First-principles data

tetragonal Au2LuScSn2 (space group P-4m2, #115)
functional: PET-OMAD-S (machine-learned potential)
unit cell volume: 137.1 Å³
number of atoms in the cell: 6

monoclinic AuCsS3Si (space group C2/m, #12)
functional: r²SCAN+rVV10
volume of the unit cell: 673.0 Å³
number of formula units Z: 4

monoclinic N2ScY (space group Cm, #8)
functional: LDA
cell volume V (24 atoms): 298.3 Å³
volume per atom: 12.43 Å³

NbRuPtTi (space group P4mm)
functional: PET-MAD-S 1.6 (machine-learned potential)
conventional cell volume: 62.44 Å³
number of atoms in the cell: 4

cubic K2O6TeTi (space group Fm-3m, #225)
functional: HSE06
volume of the unit cell (40 atoms): 472.5 Å³
volume per atom: 11.81 Å³

Na2Br3 (space group R-3c)
functional: PET-OMat-S (machine-learned potential)
remark: doubtful: it relaxed to a cell whose proportions differ from the given one's by over 8%
cell volume V (hexagonal axes, 30 atoms): 929.2 Å³

orthorhombic GeLa2OSnY2 (space group Cmcm, #63)
functional: PBEsol
volume of the unit cell: 693.7 Å³
number of atoms in the cell: 28

hexagonal aluminium (space group P-62m, #189)
functional: r²SCAN
unit-cell volume: 146.6 Å³
number of atoms in the cell: 9

In2Ga2SeS3 (space group Pm)
functional: HSE06
volume of the conventional unit cell: 240.4 Å³
number of formula units Z: 1

Zr3P (space group I-4)
functional: PET-OMat-S (machine-learned potential)
cell volume V: 634.2 Å³
number of atoms in the cell: 32

tetragonal Cu10Gd5Ge3Si7 (space group I4mm, #107)
functional: r²SCAN+rVV10
cell volume (50 atoms): 796.0 Å³

Ba2MgB2S6 (space group C2/m)
functional: r²SCAN
cell volume: 499.1 Å³
number of atoms in the cell: 22

tetragonal tin(II) selenide (space group I4/m, #87)
functional: PET-OMat-S (machine-learned potential)
unit cell volume (Z = 8): 572.6 Å³

monoclinic Mo3Se4Te4W (space group Pm, #6)
functional: r²SCAN+D3(BJ)
conventional cell volume (12 atoms): 276.3 Å³

rhombohedral SnSrTe2 (space group R-3m, #166)
functional: LDA
unit cell volume (hexagonal axes, 12 atoms): 401.0 Å³

NaSnH (space group P21/m)
functional: BEEF-vdW
volume of the conventional unit cell (6 atoms): 135.4 Å³